First-principles data

| crystal | space group | system | functional | binding energy of an extra fluorine atom to the host lattice [eV] | lattice volume expansion due to a single fluorine interstitial [Å³] | change in total magnetic moment of the cell on adding one F atom [μB] |
|---|---|---|---|---|---|---|
| CuAg2SbTe4 | I-42m | fluorine interstitial (F_i) | r²SCAN+rVV10 | 2.55 | 0.5 | 0.00 |